Calculated properties

[hybrid DFT (HSE06)] WGaInO6 in P-31c, No. 163: computed minimum direct band gap = 4.27 eV, computed E_gap with SO coupling = 4.07 eV, computed SOC-corrected minimum direct gap = 4.24 eV
[GW (G₀W₀@r2SCAN)] SnAlAgS4 in Imma, No. 74: computed minimum direct band gap = 1.54 eV, quasiparticle renormalization factor Z at the VBM = 0.76, quasiparticle residue at the bottom of the conduction band = 0.79, computed E_gap with SO coupling = 1.50 eV, computed SOC-corrected minimum direct gap = 1.53 eV
[hybrid DFT (HSE06)] BaTiAs2O8 in C2/m, No. 12: computed minimum direct band gap = 4.39 eV
[DFT (r2SCAN)] La6O10 in P-1, No. 2: computed minimum direct band gap = 4.19 eV
[r2SCAN+rVV10] AgCeFrS3 in Cmcm, No. 63: computed minimum direct band gap = 0.99 eV, computed E_gap with SO coupling = 0.86 eV, computed SOC-corrected minimum direct gap = 0.89 eV
[hybrid DFT (HSE06)] NdTbCu2O2Se2 in P4mm (remark: 4f levels left out): computed minimum direct band gap = 2.42 eV
[r2SCAN+U] MoLaO3 in Pnma, No. 62: computed minimum direct band gap = 3.00 eV
[hybrid DFT (HSE06)] Fe2Rb4O5 in C2/c, No. 15: computed minimum direct band gap = 3.89 eV
[hybrid DFT (HSE06)] Zn2TeS in Cm, No. 8: computed minimum direct band gap = 2.11 eV
[r2SCAN+rVV10] C13H14N2O4 in P2_1, No. 4: computed minimum direct band gap = 3.47 eV
[hybrid DFT (HSE06)] CaP4O11 in Cmce, No. 64: computed minimum direct band gap = 7.41 eV, computed E_gap with SO coupling = 7.41 eV
[DFT (r2SCAN)] RuIn2O6 in P2/c, No. 13: computed minimum direct band gap = 0.31 eV